First-principles data

With CHGNet 0.3.0 (machine-learned potential), we obtain for CdMg2S4Zn (Cm) a cell volume (48 atoms) of 1111 Å³.

Calculations on Ag2Rh5 (I4/mmm) with PET-OMat-S (machine-learned potential) yield a cell volume (14 atoms) of 210.9 Å³.

With PET-MAD-S 1.6 (machine-learned potential), we obtain for BiInNiZn (P3m1) a cell volume (4 atoms) of 81.05 Å³.

With DFT (r2SCAN), we obtain for NiPdGe (P-62m) a cell volume of 121.7 Å³ and a number of atoms in the cell of 9.

Calculations on C4PbSi4Sn (R3m) with rev-vdW-DF2 yield a cell volume (hexagonal axes, Z = 3) of 425.6 Å³.

Calculations on Ti3VSi8 (Amm2) with DFT (LDA) yield a cell volume (24 atoms) of 321.2 Å³.

Calculations on Ca2H2Mg5O24Si8 (C2/m) with r2SCAN+D3 yield a cell volume of 893.0 Å³ and a number of formula units Z of 2.

With DFT (LDA), we obtain for C2MoSi (P-4m2) a cell volume (Z = 1) of 45.57 Å³.

With DFT (r2SCAN), we obtain for AsMgPd2 (Pnma) a cell volume of 266.4 Å³ and a number of formula units Z of 4.

Calculations on Al3Mn4Ti2 (I4/mmm) with DFT (r2SCAN) yield a cell volume (Z = 2) of 264.6 Å³.

With PET-OMAD-S (machine-learned potential), we obtain for CaSr5 (P-62m) a cell volume of 299.9 Å³ and a number of formula units Z of 1.

With DFT-PBEsol, we obtain for LuTiSi (I4/mmm) a cell volume (Z = 4) of 225.2 Å³ and a volume per atom of 18.77 Å³.

With DFT-PBEsol, we obtain for BInN2 (P-4m2) a cell volume (4 atoms) of 39.64 Å³ and a volume per atom of 9.911 Å³.

With DFT-PBE, we obtain for YTe (P63/mmc) a cell volume (4 atoms) of 118.8 Å³.

With DFT (r2SCAN), we obtain for Ga2Hf2MoV (P-4m2) a cell volume of 101.8 Å³, a number of formula units Z of 1 and a volume per atom of 16.97 Å³.

With DFT (r2SCAN), we obtain for RbMn2As2H (I4mm) a cell volume of 254.0 Å³ and a number of formula units Z of 2.

Calculations on S6SeZn7 (R3m) with BEEF-vdW yield a cell volume (hexagonal axes) of 881.0 Å³ and a number of atoms in the cell of 42.

Calculations on chalcopyrite BCuSe2 with RPBE yield a cell volume (Z = 4) of 295.5 Å³.

With DFT (r2SCAN), we obtain for AlZr6N4 (Cmcm) a cell volume (Z = 4) of 633.6 Å³ and a volume per atom of 14.40 Å³.

Calculations on C2Fe3P2RuSc2 (Cm) with DFT-PBEsol yield a cell volume of 238.8 Å³ and a number of atoms in the cell of 20.

With DFT (r2SCAN), we obtain for Zn3Ti2O7 (Cmc21) a cell volume of 489.1 Å³ and a number of atoms in the cell of 48.

Calculations on CoLa2O4 (I4/mmm) with SevenNet-l3i5 (machine-learned potential) yield a cell volume of 194.5 Å³, a number of atoms in the cell of 14 and a volume per atom of 13.89 Å³.

With DFT-PBE, we obtain for Nb2O5 (Cmmm) a cell volume of 197.0 Å³, a number of atoms in the cell of 14 and a volume per atom of 14.07 Å³.

Calculations on Ni7Pt (Fm-3m) with DFT (r2SCAN) yield a cell volume (Z = 4) of 361.0 Å³.